First-principles data

Crystal; Symmetry; Functional; Thermal expansion coefficient along the c axis at 300 K from a machine-learned potential [×10⁻⁶ K⁻¹]
Al2LaSi2; P-3m1; a learned potential, quasi-harmonic to first order, on a structure that the potential relaxed and DFT didn't; 8.4